First-principles data

Compound & Space group & System & Functional & Result \\
\hline
Li-Ba-Bi compound Li4BaBi2 & R-3m, rhombohedral & (11-20) slab, film thickness 12.1 Å & HSE06 & calculated band-gap energy 1.07 eV \\
Ta-Co-Ru compound TaCoRu & P63/mmc, hexagonal & - & r2SCAN & mean imaginary dielectric constant ε₂ due to interband transitions at wavelengths of 800 to 2500 nm 32 \\
Ni2Ge & Pnma & - & r2SCAN & unscreened plasma frequency 4.2 eV; RMS Fermi speed 0.37 ×10⁶ m/s; DOS at EF summed over both spin channels 0.57 per eV per atom; λ 0.33; transport electron-phonon coupling constant 0.35; phonon energy at which the cumulative transport electron-phonon coupling reaches half its total 15 meV \\
ScTiSnN & P63mc & - & r2SCAN & average Bader volume of Sc 10.6 Å3; average Bader volume of Ti 10.4 Å3; average Bader volume of Sn 27.8 Å3; average Bader volume of N 13.4 Å3 \\
Ga2TiO5 & C2/c & - & r2SCAN & phonon cut-off frequency ν_max 821 cm^-1; highest longitudinal-optic mode frequency at the Brillouin zone centre 821 cm^-1; phonon band center 379 cm^-1; Debye temperature from the first moment of the phonon density of states 728 K; widest phononic band gap 6 cm^-1; vibrational energy at 0 K 70.6 meV per atom \\
HgIn4Sb4Te & R3m & - & PBEsol & ΔHf -0.09 eV/atom \\
Cu4Si2Te5S & Cm, monoclinic & - & PBEsol & cell volume per atom 23.8 A^3/atom \\
PaC & Fm-3m & - & r2SCAN+rVV10 & ΔHf -0.58 eV/atom \\